Calculated properties

Au3 C2 O8 (space group P21/c, no. 14) was studied in r²SCAN, where its isochoric heat capacity (50 K) equals 53 J/(mol K), its isochoric heat capacity (100 K) equals 107 J/(mol K), its isochoric heat capacity (200 K) equals 174 J/(mol K), its isochoric heat capacity (298 K) equals 214 J/(mol K), its isochoric heat capacity (600 K) equals 277 J/(mol K) and its isochoric heat capacity (1000 K) equals 303 J/(mol K). Cu(HSeO3)2·2H2O (space group P21/c, no. 14) was studied in r2SCAN+rVV10, where its isochoric heat capacity (50 K) equals 48 J/(mol K), its isochoric heat capacity (100 K) equals 112 J/(mol K), its isochoric heat capacity (200 K) equals 196 J/(mol K), its isochoric heat capacity (298 K) equals 246 J/(mol K), its isochoric heat capacity (600 K) equals 323 J/(mol K) and its isochoric heat capacity (1000 K) equals 360 J/(mol K).